Calculated properties

Crystal & Symmetry & Functional & Absolute value of eQV_zz/h at the chlorine nucleus [MHz] & Maximum chlorine nuclear quadrupole resonance (NQR) frequency [MHz] \\
\hline
C$_{10}$H$_{12}$ClF$_6$N$_4$OPPtS & P$\bar{1}$ & r2SCAN+rVV10 & 44.4 & 22.3 \\